KMgBr2Cl [P21/m] by r2SCAN+rVV10 -> electron effective mass 0.36 mₑ
Ba2ZnS3 [No. 62] by optB88-vdW -> electron effective mass 0.55 mₑ
Cu2Zn3(AsO4)4 [P1] by DFT-r2SCAN -> electron effective mass 7.10 mₑ
SrAg2PbCl6 [R-3] by SCAN+rVV10 -> electron effective mass 0.75 mₑ